PBEsol+DMFT gives Pd<sub>4</sub>Mo (space group R-3m) an electronic heat capacity coefficient γ of 15.210 mJ/(mol K²).
PBEsol+DMFT predicts that MoSn<sub>2</sub>Se<sub>2</sub>Te<sub>4</sub> (space group P3m1) has an electronic heat capacity coefficient γ of 8.883 mJ/(mol K²).
PBEsol+DMFT predicts that Rh<sub>6</sub>IrSc (space group Fm-3m) has an electronic heat capacity coefficient γ of 18.640 mJ/(mol K²).
PBEsol+DMFT gives Sc2ZrTiAu8 (space group I4/mmm) an electronic heat capacity coefficient γ of 24.40 mJ/(mol K²).
PBEsol+DMFT predicts that RhLaAs (space group P6<sub>3</sub>/mmc) has an electronic heat capacity coefficient γ of 7.035 mJ/(mol K²).
PBEsol+DMFT gives the (111) surface of Ga<sub>2</sub>Ti<sub>6</sub>C (space group Fm-3m) (14.0 Å thick film) an electronic heat capacity coefficient γ of 45.414 mJ/(mol K²).
PBEsol+DMFT gives In<sub>2</sub>Ag<sub>3</sub>Ni (space group P2/m) an electronic heat capacity coefficient γ of 6.702 mJ/(mol K²).
PBEsol+DMFT predicts that Ga<sub>3</sub>NiLa (space group I4mm) (uniaxial strain ∥ [001]: +1.5%, transverse dimensions constant) has an electronic heat capacity coefficient γ of 5.840 mJ/(mol K²).
PBEsol+DMFT predicts that the (001) surface of Hf2V2C3 (space group C2/m) (5.0 Å film) has an electronic heat capacity coefficient γ of 18.228 mJ/(mol K²).
PBEsol+DMFT gives Al<sub>2</sub>VTi (space group P4/mmm) an electronic heat capacity coefficient γ of 9.512 mJ/(mol K²).
PBEsol+DMFT gives the (110) surface of IrMoZrHf (space group F-43m) (4.6 Å thick film) an electronic heat capacity coefficient γ of 12.700 mJ/(mol K²).
PBEsol+DMFT predicts that Ti3InN (space group Cmmm) has an electronic heat capacity coefficient γ of 14.220 mJ/(mol K²).
PBEsol+DMFT gives Nb<sub>6</sub>C<sub>2</sub>ON<sub>3</sub> (space group Cm) (biaxial ε<sub>∥</sub> = -2.4%, (001) plane) an electronic heat capacity coefficient γ of 4.80 mJ/(mol K²).
PBEsol+DMFT predicts that Mg6NiPtPd4 (space group I4/mmm) (-1.6% uniaxial strain along [001]) has an electronic heat capacity coefficient γ of 9.68 mJ/(mol K²).
PBEsol+DMFT gives L12 Co<sub>3</sub>Pt an electronic heat capacity coefficient γ of 60.48 mJ/(mol K²).
PBEsol+DMFT predicts that MgCoB (space group P4/nmm) has an electronic heat capacity coefficient γ of 1.722 mJ/(mol K²).
PBEsol+DMFT gives TiHfSe<sub>2</sub>Te<sub>2</sub> (space group P3m1) (biaxial ε<sub>∥</sub> = -2%, (0001) plane) an electronic heat capacity coefficient γ of 4.938 mJ/(mol K²).
PBEsol+DMFT predicts that AuNb<sub>2</sub>C (space group P6<sub>3</sub>/mmc) has an electronic heat capacity coefficient γ of 5.308 mJ/(mol K²).
PBEsol+DMFT gives Ti4Mo3 (space group Cm) (at 15 GPa) an electronic heat capacity coefficient γ of 22.736 mJ/(mol K²).
PBEsol+DMFT predicts that Ca3NbO4 (space group P2/c) has an electronic heat capacity coefficient γ of 4.904 mJ/(mol K²).
PBEsol+DMFT predicts that InRuZr<sub>2</sub> (space group P4/mmm) (under an applied pressure of 8 GPa) has an electronic heat capacity coefficient γ of 8.080 mJ/(mol K²).
PBEsol+DMFT gives ZnRhSc<sub>2</sub> (space group Fm-3m) an electronic heat capacity coefficient γ of 6.368 mJ/(mol K²).
PBEsol+DMFT predicts that iron dioxide (FeO<sub>2</sub>) (space group P4<sub>2</sub>nm) (under uniaxial strain of -0.8% in the [100] direction) has an electronic heat capacity coefficient γ of 56.40 mJ/(mol K²).
PBEsol+DMFT predicts that RuHfGe (space group P-6m2) has an electronic heat capacity coefficient γ of 5.025 mJ/(mol K²).